1. GeSi3 [R3m]: PET-OMAD-S (machine-learned potential) unit cell volume (hexagonal axes) 247.2 Å³, number of atoms in the cell 12, volume per atom 20.60 Å³
2. rock-salt lithium chloride [Fm-3m, #225]: r²SCAN+rVV10 unit cell volume (8 atoms) 130.7 Å³